| crystal | symmetry | method | result |
|---|---|---|---|
| rhombohedral Ga3AlAs4 | No. 160 | PET-OMAD-S (machine-learned potential) | conventional cell volume (hexagonal axes) 546.4 Å³; number of formula units Z 3; volume per atom 22.77 Å³ |
| tetragonal ZnCdTeSe | No. 123 | PET-OMat-S (machine-learned potential) | conventional cell volume 96.71 Å³; number of atoms in the cell 4; volume per atom 24.18 Å³ |
| vaterite lutetium borate | No. 15 | PBE0 | conventional cell volume 628.8 Å³; number of formula units Z 12 |
| Ca3PCl3 | Pm-3m | DFT (r2SCAN) | conventional cell volume 183.9 Å³; number of atoms in the cell 7; volume per atom 26.27 Å³ |
| cotunnite-type zirconium dioxide | - | DFT (r2SCAN) | conventional cell volume (12 atoms) 121.3 Å³; volume per atom 10.11 Å³ |
| NaAlSeS | I212121 | DFT (r2SCAN) | conventional cell volume 386.1 Å³; number of formula units Z 4 |
| trigonal Zn3Hg3Se5Te | No. 156 | DFT (r2SCAN) | conventional cell volume 323.3 Å³; number of formula units Z 1 |
| monoclinic Hg3Se2Br2 | No. 12 | vdW-DF-cx | conventional cell volume (Z = 8) 1606 Å³; volume per atom 28.68 Å³ |